DFT results

With r2SCAN, we obtain for trigonal ordered Ge0.2Si0.8C (P3m1) an elastic constant C13 of 52.35 GPa, an elastic constant C33 of 550.8 GPa, an elastic constant C44 of 164.7 GPa, a νH of 0.161, a Vickers hardness HV from an empirical formula of 29.10 GPa and a vL (polycrystal) of 11.17 km s⁻¹.

With PBEsol, we obtain for Al2SiS (I-42d) an elastic constant C13 of 52.48 GPa, an elastic constant C33 of 103.0 GPa, an elastic constant C44 of 42.73 GPa, a νH of 0.293, a vL (polycrystal) of 7.168 km s⁻¹ and a transverse elastic wave velocity in the polycrystal of 3.879 km s⁻¹.

With PBEsol, we obtain for tetragonal intermetallic CdY2Ag (P4/mmm) an elastic constant C13 of 59.96 GPa, an elastic constant C33 of 82.42 GPa, an elastic constant C44 of 40.30 GPa, a νH of 0.332, a vL (polycrystal) of 3.884 km s⁻¹ and a transverse elastic wave velocity in the polycrystal of 1.950 km s⁻¹.

Calculations on trigonal ordered In0.5Al0.5P0.5As0.5 (P3m1) with LDA yield an elastic constant C13 of 37.91 GPa, an elastic constant C33 of 148.6 GPa, an elastic constant C44 of 29.30 GPa, a νH of 0.285, a Vickers hardness HV from an empirical formula of 5.425 GPa and a vL (polycrystal) of 5.231 km s⁻¹.

With PBEsol, we obtain for hexagonal lithium barium arsenide LiBaAs (P63/mmc) an elastic constant C13 of 24.20 GPa, an elastic constant C33 of 58.85 GPa, an elastic constant C44 of 31.25 GPa, a νH of 0.202, a vL (polycrystal) of 4.112 km s⁻¹ and a transverse elastic wave velocity in the polycrystal of 2.512 km s⁻¹.

With PBEsol, we obtain for BaEu3Zn2 (P4mm) an elastic constant C13 of 14.53 GPa, an elastic constant C33 of 27.55 GPa, an elastic constant C44 of 17.81 GPa, a largest local spin magnetic moment μ_spin of 6.937 Bohr magnetons, a νH of 0.214 and a vL (polycrystal) of 2.579 km s⁻¹.

Calculations on ScInN2 (P-3m1) with r2SCAN yield an elastic constant C13 of 96.91 GPa, an elastic constant C33 of 394.9 GPa, an elastic constant C44 of 111.8 GPa, a νH of 0.234, a vL (polycrystal) of 7.568 km s⁻¹ and a transverse elastic wave velocity in the polycrystal of 4.457 km s⁻¹.

With vdW-DF2, we obtain for tetragonal ordered Mg0.5Zn0.5Sr (P4/mmm) an elastic constant C13 of 14.12 GPa, an elastic constant C33 of 30.55 GPa, an elastic constant C44 of 15.79 GPa, a νH of 0.233, a vL (polycrystal) of 3.418 km s⁻¹ and a transverse elastic wave velocity in the polycrystal of 2.016 km s⁻¹.

Calculations on rhombohedral Ga3AlB3N7 (R3m) with PBEsol yield an elastic constant C13 of 109.8 GPa, an elastic constant C33 of 621.7 GPa, an elastic constant C44 of 116.2 GPa, a νH of 0.289, a Vickers hardness HV from an empirical formula of 17.58 GPa and a vL (polycrystal) of 8.933 km s⁻¹.

With PBEsol, we obtain for rhombohedral intermetallic CaRuGa2 (R-3m) an elastic constant C13 of 36.97 GPa, an elastic constant C33 of 88.77 GPa, an elastic constant C44 of 32.65 GPa, a νH of 0.310, a vL (polycrystal) of 4.499 km s⁻¹ and a transverse elastic wave velocity in the polycrystal of 2.360 km s⁻¹.

Calculations on trigonal Ti2V3S4Se6 (P3m1) with r²SCAN+rVV10 yield an elastic constant C13 of 13.69 GPa, an elastic constant C33 of 40.23 GPa, an elastic constant C44 of 13.76 GPa, a largest local spin magnetic moment μ_spin of 1.276 Bohr magnetons and a νH of 0.276.

With HSE06, we obtain for rhombohedral lanthanum indium telluride La2InTe (R-3m) an elastic constant C13 of 42.50 GPa, an elastic constant C33 of 78.62 GPa, an elastic constant C44 of 44.06 GPa, a νH of 0.304, a vL (polycrystal) of 3.586 km s⁻¹ and a transverse elastic wave velocity in the polycrystal of 1.904 km s⁻¹.

Calculations on tetragonal intermetallic Zr2Pt2GaBi (I-42d) with PBEsol yield an elastic constant C13 of 105.9 GPa, an elastic constant C33 of 201.8 GPa, an elastic constant C44 of 65.50 GPa, a νH of 0.317, a vL (polycrystal) of 4.373 km s⁻¹ and a transverse elastic wave velocity in the polycrystal of 2.264 km s⁻¹.

With optB88-vdW, we obtain for rhombohedral Li2TeI6 (R-3) an elastic constant C13 of 7.59 GPa, an elastic constant C33 of 20.77 GPa, an elastic constant C44 of 6.00 GPa and a νH of 0.262.

With PBEsol, we obtain for rhombohedral ordered Sc0.4In0.2Al0.4N (R-3m) an elastic constant C13 of 95.89 GPa, an elastic constant C33 of 479.6 GPa, an elastic constant C44 of 137.1 GPa, a νH of 0.225, a vL (polycrystal) of 8.898 km s⁻¹ and a transverse elastic wave velocity in the polycrystal of 5.299 km s⁻¹.

With HSE06, we obtain for NiLi3 (P4/mmm) (remark: doubtful: it relaxed to a cell whose proportions differ from the given one's by over 8%) an elastic constant C13 of 25.26 GPa, an elastic constant C33 of 29.06 GPa, an elastic constant C44 of 13.60 GPa, a νH of 0.348, a vL (polycrystal) of 4.163 km s⁻¹ and a transverse elastic wave velocity in the polycrystal of 2.009 km s⁻¹.